We ran r2SCAN+U on MnPO4 (space group Pnma) and found that its volume of the unit cell (Z = 4) is 276.7 Å³.

When trigonal PtB (space group P-3m1) is calculated with SevenNet-l3i5 (machine-learned potential), the conventional cell volume (Z = 2) is 45.24 Å³ and the volume per atom is 11.31 Å³.

We ran r2SCAN on MgZnZr6O2 (space group Fm-3m) and found that its volume of the unit cell is 709.9 Å³, its number of formula units Z is 4 and its volume per atom is 17.75 Å³.

When cubic Cu2O (space group Pn-3m) is calculated with PBEsol, the volume of the unit cell is 75.80 Å³ and the number of formula units Z is 2.

When tetragonal TiFe2Co2Ni7 (space group P-4m2) is calculated with MACE-MPA-0 (machine-learned potential), the cell volume V (Z = 1) is 137.0 Å³ and the volume per atom is 11.42 Å³.

When hexagonal TiPdSi (space group P-62m) is calculated with PBEsol, the conventional cell volume (9 atoms) is 130.5 Å³.

When tetragonal Ag2ZnGaS4 (space group I-4) is calculated with r2SCAN, the cell volume V is 340.5 Å³, the number of formula units Z is 2 and the volume per atom is 21.28 Å³.

We ran HSE06 on triclinic TiTaSbO6 (space group P-1) and found that its unit cell volume is 220.7 Å³ and its number of atoms in the cell is 18.

When hexagonal TaFeGe (space group P6_3mc) is calculated with PBEsol, the unit cell volume (6 atoms) is 85.36 Å³ and the volume per atom is 14.23 Å³.

When cubic VFe2Zn (space group Fm-3m) is calculated with r2SCAN, the volume of the conventional unit cell (16 atoms) is 202.7 Å³.

When tetragonal Nb2Mn (space group I4/mmm) is calculated with HSEsol+SOC, the unit cell volume (6 atoms) is 91.01 Å³ and the volume per atom is 15.17 Å³.

We ran r2SCAN+rVV10+SOC on tetragonal AgSbSn2 (space group P4/mmm) and found that its volume of the unit cell (4 atoms) is 96.25 Å³ and its volume per atom is 24.06 Å³.